| formula | space group | system | functional | result |
|---|---|---|---|---|
| Ag2 Cu1 O4 P1 | P1, No. 1 | - | self-consistent phonons (a learned potential corrected by r2SCAN, on DFT's structure as the potential relaxed it when warm) | vibrational entropy at room temperature from SCPH with an r2SCAN-corrected machine-learning potential 215.2 J/(mol K); vibrational free energy F_vib at room temperature (SCPH, r²SCAN-corrected ML potential) 21.5 meV/atom; volume at room temperature from SCPH with an r2SCAN-corrected machine-learned potential 12.97 Å³ per atom; anharmonicity measure σ at room temperature from SCPH with an r2SCAN-corrected potential 0.254 |
| N8 Ti3 Y5 | R-3m, No. 166 | temperature: 300 | self-consistent phonons (a learned potential corrected by r2SCAN, on DFT's structure as the potential relaxed it when warm) | vibrational entropy at room temperature from SCPH with an r2SCAN-corrected machine-learning potential 309 J/(mol K); lowest temperature of dynamical stability from SCPH with an r2SCAN-corrected MLIP 0.0 K; σ^A (300 K, SCPH, r2SCAN-corrected MLIP, no zero-point motion) 0.21 |
| In1 S1 Sc2 | R-3m, No. 166 | temperature: 300 | self-consistent phonons (a learned potential corrected by r2SCAN, on DFT's structure as the potential relaxed it when warm) | vibrational entropy at room temperature from SCPH with an r2SCAN-corrected machine-learning potential 124.4 J/(mol K); lowest temperature of dynamical stability from SCPH with an r2SCAN-corrected MLIP 0.0 K; σ^A (300 K, SCPH, r2SCAN-corrected MLIP, no zero-point motion) 0.19 |
| tetragonal TlInSe2 | I4/mcm, No. 140 | temperature: 300 | self-consistent phonons (a learned potential corrected by r2SCAN+rVV10, on DFT's structure as the potential relaxed it when warm) | vibrational entropy at room temperature from SCPH with an r2SCAN-corrected machine-learning potential 191.2 J/(mol K); lowest temperature of dynamical stability from SCPH with an r2SCAN-corrected MLIP 0.0 K; σ^A (300 K, SCPH, r2SCAN-corrected MLIP, no zero-point motion) 0.25 |
| Ge1 S2 Sc3 | Immm, No. 71 | temperature: 300 | self-consistent phonons (a learned potential corrected by r2SCAN, on DFT's structure as the potential relaxed it when warm) | vibrational entropy at room temperature from SCPH with an r2SCAN-corrected machine-learning potential 159.6 J/(mol K); lowest temperature of dynamical stability from SCPH with an r2SCAN-corrected MLIP 0.0 K; σ^A (300 K, SCPH, r2SCAN-corrected MLIP, no zero-point motion) 0.18 |